Computed values

## Pr₃Si₂O₇Cl₃ in P2₁
r²SCAN results
elastic stiffness C46: 2.6 GPa

## AlIn₃P₃Sb in Pm, uniaxially strained by +2.4% along [100], zero transverse strain
PBEsol results
computed E_gap: 0.00 eV

## PdSO4 in C2/c, at 600 K
r²SCAN results
lattice thermal conductivity κ_L in the a direction: 4.2 W m-1 K-1
lattice thermal conductivity along [010]: 1.7 W m-1 K-1
c-axis lattice thermal conductivity: 4.1 W m-1 K-1

## spiroffite (Mn₂Te₃O₈)
HSE06 results
computed direct gap E_g^dir: 3.79 eV
computed E_g^SOC: 3.72 eV

## YZrAs₂ (0001) in R-3m, terminated by a half layer of Y over As
r²SCAN results
surface relaxation Δz of the outer Y atoms (relative to the slab center, outward positive): -0.35 Å

## Y₂In/Si(110) contact
r²SCAN results
specific interfacial energy: -0.40 J/m2

## Na₂SrCoV₂O₈ in P2₁/c
r²SCAN+U results
average Na Bader charge: 0.89 e
average Sr Bader charge: 1.67 e
average Co Bader charge: 1.48 e
average V Bader charge: 2.25 e
average O Bader charge: -1.18 e

## La₃YP₄ in Pm-3m
PET-OMAD-S (machine-learned potential) results
bulk modulus: 88 GPa

## CuCrF₆ in R-3
r²SCAN+U results
formation energy: -2.38 eV/atom

## SrRuIrO6 in P312
r²SCAN results
Ru spin moment magnitude (with SOC): 1.24 Bohr magnetons
Ir spin moment magnitude (with SOC): 0.54 Bohr magnetons

## CdGaPS (11-20) in R3m, terminated by CdGaPS over CdGaPS
r²SCAN results
surface formation energy: 0.60 J/m2

## a-(Al₂O₃)₀.₆₅₃(TiO₂)₀.₃₄₇
r²SCAN results
remark: a learned potential made the glass
ε_s: 11.532

## NaInGeTe₄ in I-4
r²SCAN+rVV10 results
main component V_zz of the EFG tensor at Na: 0.79 ×10²¹ V/m²
η_Q(Na): 0.00
absolute value of the nuclear quadrupole coupling constant of sodium: 1.99 MHz
highest-frequency Na NQR line: 0.994 MHz
main component V_zz of the EFG tensor at In: 9.57 ×10²¹ V/m²
η_Q(In): 0.00

## YbCu₃Fe₄O₁₂ in Im-3
HSE06 results
computed E_gap: 2.04 eV

## Na₃Mg₂P₅O₁₆ in P2/c
r²SCAN shifted to the HSE06 gap results
refractive index in the long-wavelength limit: 1.53
ε_inf: 2.33
n at 589 nm: 1.54
double refraction at long wavelengths: 0.015
birefringence (λ = 589 nm): 0.015
Abbe number: 83

## Cs₅P₅Se₁₂ in P-4, at the r2SCAN+rVV10 geometry
HSE06 results
computed direct gap E_g^dir: 2.40 eV
expt.: optical gap 2.17 eV (approximate absorption edge)

## CaAu₄Sn₁₂ in Im-3
r²SCAN results
remark: metallic, and in good metals electrons carry most of the heat
Pugh's ratio B/G: 3.55
longitudinal sound velocity: 3.35 km/s
S-wave velocity V_S: 1.52 km/s
average acoustic velocity: 1.71 km/s
Debye temperature T_D: 171 K
minimal lattice thermal conductivity (k_min): 0.40 W m-1 K-1

## LaRhIrP₂ in P4/nmm
r²SCAN results
main component V_zz of the EFG tensor at La: -0.41 ×10²¹ V/m²
η_Q(La): 0.00
absolute value of the nuclear quadrupole coupling constant of lanthanum: 2.04 MHz
highest-frequency La NQR line: 0.438 MHz
main component V_zz of the EFG tensor at Rh: -4.50 ×10²¹ V/m²
η_Q(Rh): 0.00

## TaMn₂ in Fd-3m
r²SCAN results
remark: With all its spins parallel, the crystal lies 27 meV per spin above this order in r2SCAN, which is far less than in the model. So its spins don't follow the model, and none of these values can be relied on
mean Mn spin magnetic moment including the spin polarization it induces: 1.76 Bohr magnetons

## triclinic CaGe₂O₅, conduction-band electrons
HSE06 with spin–orbit coupling results
thermoelectric power at 900 K and a carrier density of 1e+18 cm⁻³: -504 μV/K
thermoelectric power at 900 K and a carrier density of 1e+19 cm⁻³: -309 μV/K
thermoelectric power at 900 K and a carrier density of 1e+20 cm⁻³: -133 μV/K

## Mg₂CoTa₂O₈ in C2/c, for T = 600 K
r²SCAN+U results
phonon frequency below which 50% of the heat is carried for a grain size of 100 nm: 69 cm-1
phonon frequency below which 90% of the heat is carried for a grain size of 100 nm: 415 cm-1

## hexagonal OsB
r²SCAN results
c13: 199.5 GPa
c33: 862.3 GPa
c44: 207.2 GPa
ν_H: 0.246
longitudinal wave velocity of the polycrystalline aggregate: 6.534 km/s
transverse acoustic velocity v_T in polycrystalline form: 3.791 km/s

## Tl11CuPa4F32 in Cm, (111) surface
r²SCAN results
remark: may be polar
surface formation energy: 0.17 J/m2

## NiAuSn₈ in C222
LDA results
DOS near E_F (about ±0.2 eV): 0.426 states/eV per atom

## FeSn in C2/m, spins alternating (010) planes
BEEF-vdW results
remark: doubtful: it includes the strain energy of another functional's geometry
energy difference E − E(FM start): 64.56 meV per Fe atom

## VRh₇ in P-6m2
SevenNet-l3i5 (machine-learned potential) results
c44: 56.76 GPa
ν_H: 0.364
longitudinal wave velocity of the polycrystalline aggregate: 5.580 km/s
transverse acoustic velocity v_T in polycrystalline form: 2.578 km/s
θ_D from elastic constants: 358.9 K

## Y₂IrPd₃Ge₄ in P4mm
r²SCAN results
4d-projected local density of states at the Fermi level per eV per yttrium atom: 0.69
5d-projected local density of states at the Fermi level per eV per iridium atom: 0.40
4d-projected local density of states at the Fermi level per eV per palladium atom: 0.32
4s-projected local density of states at the Fermi level per eV per germanium atom: 0.041
4p-projected local density of states at the Fermi level per eV per germanium atom: 0.40

## Ag₆SeF₁₂ in R-3
r²SCAN results
average QTAIM atomic volume of Ag: 18.4 Å3
average QTAIM atomic volume of Se: 9.5 Å3
average QTAIM atomic volume of F: 13.7 Å3

## Fe₄Ni₅Pt₂ in C2/m
r²SCAN results
cell volume per atom: 12.1 Å3/atom

## SrAl12 in I4/mmm
r²SCAN results
ω_p: 7.19 eV
Fermi-surface rms average of v_F: 9.51 ×10⁵ m/s
electrical resistivity times electron MFP: 9.61 ×10⁻¹⁶ Ω m²
lowest free-carrier plasma energy: 6.91 eV
max. plasma freq.: 7.73 eV
ρ × λ (best axis): 8.55 ×10⁻¹⁶ Ω m²

## Lu5Ni19B6 in P6/mmm
r²SCAN results
5d-projected local density of states at the Fermi level per eV per lutetium atom: 0.31
4f-projected local density of states at the Fermi level per eV per lutetium atom: 0.003
3d-projected local density of states at the Fermi level per eV per nickel atom: 0.46
2p-projected local density of states at the Fermi level per eV per boron atom: 0.28

## Ni₂SnGe in Pbcm
r²SCAN results
bulk modulus: 129 GPa